Simulation summary

double perovskite Ba2InTaO6; r2SCAN (remark: without LO-TO splitting); top optical phonon 817 cm⁻¹
ordered Nb0.5Ta0.5W (P4/mmm); PBEsol (remark: without LO-TO splitting); top optical phonon 242 cm⁻¹
loellingite FeAs2; PBEsol (remark: without LO-TO splitting); top optical phonon 342 cm⁻¹
ordered Sc0.5In0.5N (P3m1); PET-OMat-S+D3(BJ) (machine-learned potential) (remark: without LO-TO splitting); top optical phonon 569 cm⁻¹
hexagonal Na3P (P63/mmc); r2SCAN (remark: without LO-TO splitting); top optical phonon 238 cm⁻¹
B2 NiAl (Pm-3m); PET-OMAD-S (machine-learned potential) (remark: without LO-TO splitting); top optical phonon 297 cm⁻¹
RbNb2O6 (Fd-3m); PET-OMat-S (machine-learned potential) (remark: without LO-TO splitting); top optical phonon 789 cm⁻¹
ordered Sc0.5Ga0.5N (P3m1); PBEsol (remark: without LO-TO splitting); top optical phonon 618 cm⁻¹
hcp Hf (P63/mmc), sheared by +3% between the [0001] and [11-20] axes; PET-OMAD-S (machine-learned potential) (remark: without LO-TO splitting); top optical phonon 110 cm⁻¹
InI (Cmcm), at 2 GPa; PBEsol (remark: without LO-TO splitting); top optical phonon 105 cm⁻¹
KScOF2 (P4/mmm); r2SCAN (remark: without LO-TO splitting); top optical phonon 452 cm⁻¹
Ba4PtSe3 (Pm-3m); r2SCAN+rVV10 (remark: without LO-TO splitting); top optical phonon 130 cm⁻¹